Within r²SCAN, cubic Tl4Pa3NpO12 (space group Im-3m) is found to have a total magnetic moment of 0.00 μB/formula unit.
tetragonal Hf2SbN2 (space group I4/mmm) was studied in GGA-PBE, where its total magnetic moment equals 0.00 μB/formula unit.
Li2Be9H20 (space group I-4) was studied in r²SCAN, where its total magnetic moment equals 0.00 μB/formula unit.
Within PBE+U, Ca2FeNbO6 (space group R3) is found to have a total magnetic moment of 0.00 μB/formula unit.